DFT results

r2SCAN+U gives a (101̄)-oriented Co₂B₂O₅ surface (space group P1̄) (top layer O, then Co) a site-projected magnetic moment of the outermost Co atoms of 2.51 μ_B.